Calculated properties

[PBE] TiCo6Si3Ge3 in P3m1: magnetic moment = 0.21 μB per formula unit
[r2SCAN] Nb2TaO3 in P4/mmm, tetragonal: magnetic moment per formula unit = 0.00 μB
[r2SCAN] Zn15Rh2La2 in C2/m, monoclinic: magnetic moment = 0.00 μB/formula unit
[PBE] SnPt2Ac2 in P4/mbm, tetragonal: magnetic moment = 0.00 μB/formula unit